* LaNiRhAs₂ (P4/nmm): r2SCAN meta-GGA energy above hull 0.0 meV/atom, cohesive energy 4.96 eV/atom, states at Fermi level 0.27 per eV per atom, unenhanced Sommerfeld coefficient 3.25 mJ/(mol K²), density 8.47 g/cm³
* CdGaSbS (R3m): DFT (PBEsol) entropy at 298.15 K 148.92 J/(mol K)
* Mo₂Rh₅Pt₅ (C2/m): r2SCAN meta-GGA energy above hull 0.0 meV/atom, cohesive energy 5.82 eV/atom, states at Fermi level 0.74 per eV per atom, unenhanced Sommerfeld coefficient 21.0 mJ/(mol K²), density 15.97 g/cm³, formation energy with spin-orbit coupling -0.244 eV/atom
* Ca5Ir2 (C2/c): r2SCAN meta-GGA energy above hull 0.0 meV/atom, cohesive energy 3.87 eV/atom, states at Fermi level 0.39 per eV per atom, unenhanced Sommerfeld coefficient 6.44 mJ/(mol K²), density 5.07 g/cm³, formation energy with spin-orbit coupling -0.314 eV/atom
* Au₂ZrTe₃ (P2₁/m): r2SCAN+rVV10 energy above hull 46 meV/atom, cohesive energy 4.03 eV/atom, states at Fermi level 0.12 per eV per atom, unenhanced Sommerfeld coefficient 1.74 mJ/(mol K²), density 8.74 g/cm³, formation energy with spin-orbit coupling -0.508 eV/atom
* VO (vanadium monoxide) (R3̄m): PBEsol+DMFT electronic heat capacity coefficient γ 6.248 mJ/(mol K²)
* Cs2Hg3Ge2S8 (P-1): r2SCAN+rVV10 isochoric heat capacity (50 K) 158 J/(mol K), isochoric heat capacity (100 K) 237 J/(mol K), isochoric heat capacity (200 K) 316 J/(mol K), isochoric heat capacity (298 K) 345 J/(mol K), isochoric heat capacity (600 K) 366 J/(mol K), isochoric heat capacity (1000 K) 370 J/(mol K)
* a-Co₈₃B₁₇ (at.%): r2SCAN meta-GGA (remark: a learned potential made the glass; some cells are partly ordered) vibrational entropy at 300 K 3.13 k_B per atom, zero-point energy 46.4 meV/atom
* RbTi₂OSe₂ (P4/mmm): r2SCAN meta-GGA energy above hull 0.0 meV/atom, cohesive energy 4.95 eV/atom, states at Fermi level 0.22 per eV per atom, unenhanced Sommerfeld coefficient 3.06 mJ/(mol K²), density 4.60 g/cm³
* LaMgPd (P6̄2m): r2SCAN meta-GGA vibrational entropy (50 K) 21.6 J/(mol K), vibrational entropy (100 K) 53.7 J/(mol K), vibrational entropy (200 K) 98.1 J/(mol K), vibrational entropy (298 K) 126.3 J/(mol K), vibrational entropy (600 K) 177.6 J/(mol K), vibrational entropy (1000 K) 215.4 J/(mol K)
* CuPtAsO₆ (C2/c): r2SCAN+U energy above hull 72 meV/atom, states at Fermi level 0.29 per eV per atom, unenhanced Sommerfeld coefficient 6.12 mJ/(mol K²), density 7.61 g/cm³, formation energy with spin-orbit coupling -0.922 eV/atom
* Ti₄Pd₃Cu₂ (C2/m): r2SCAN meta-GGA energy above hull 88 meV/atom, cohesive energy 4.68 eV/atom, states at Fermi level 0.65 per eV per atom, unenhanced Sommerfeld coefficient 13.77 mJ/(mol K²), density 7.95 g/cm³
* Ca₂CrNbO₆ (P2₁/c): r2SCAN+U isochoric heat capacity (50 K) 18 J/(mol K), isochoric heat capacity (100 K) 71 J/(mol K), isochoric heat capacity (200 K) 152 J/(mol K), isochoric heat capacity (298 K) 192 J/(mol K), isochoric heat capacity (600 K) 232 J/(mol K), isochoric heat capacity (1000 K) 243 J/(mol K)
* SrRhCu₂ (R3̄m): r2SCAN meta-GGA energy above hull 40 meV/atom, cohesive energy 3.89 eV/atom, states at Fermi level 0.50 per eV per atom, unenhanced Sommerfeld coefficient 4.72 mJ/(mol K²), density 6.59 g/cm³
* RhPtAgIn (F4̄3m): r2SCAN meta-GGA energy above hull 72 meV/atom, cohesive energy 4.35 eV/atom, states at Fermi level 0.20 per eV per atom, unenhanced Sommerfeld coefficient 1.88 mJ/(mol K²), density 13.25 g/cm³, formation energy with spin-orbit coupling -0.240 eV/atom
* CdAlSbTe (Pca2₁): r2SCAN, harmonic, at constant volume harmonic heat capacity at 298 K by r2SCAN 94.4 J/(mol K)
* Ta₅Mn₄Ni (P4/mmm), pressurized to 16 GPa: PBEsol+DMFT electronic heat capacity coefficient γ 16.02 mJ/(mol K²)
* TiAg (Pmma): PBEsol+DMFT electronic heat capacity coefficient γ 13.370 mJ/(mol K²)
* Y₆InSi₂Se₃ (C2/m): r2SCAN+rVV10 energy above hull 100 meV/atom, cohesive energy 5.29 eV/atom, states at Fermi level 0.34 per eV per atom, unenhanced Sommerfeld coefficient 9.6 mJ/(mol K²), density 5.18 g/cm³
* Nb₂PdSe₆ (C2/m): r2SCAN+rVV10 energy above hull 0.0 meV/atom, cohesive energy 4.61 eV/atom, states at Fermi level 0.17 per eV per atom, unenhanced Sommerfeld coefficient 3.51 mJ/(mol K²), density 6.36 g/cm³
* MoCo₂Al (Fm3̄m): PBEsol+DMFT electronic heat capacity coefficient γ 45.32 mJ/(mol K²)
* Sr2RhAgN (P4/mmm): r2SCAN meta-GGA energy above hull 0.0 meV/atom, cohesive energy 3.88 eV/atom, states at Fermi level 0.40 per eV per atom, unenhanced Sommerfeld coefficient 4.75 mJ/(mol K²), density 5.97 g/cm³
* Sc₂Ti₂GeSi (P4mm): r2SCAN meta-GGA energy above hull 0.0 meV/atom, cohesive energy 5.10 eV/atom, states at Fermi level 0.44 per eV per atom, unenhanced Sommerfeld coefficient 6.18 mJ/(mol K²), density 4.31 g/cm³
* RhCo (I4₁/amd): PBEsol+DMFT electronic heat capacity coefficient γ 15.452 mJ/(mol K²)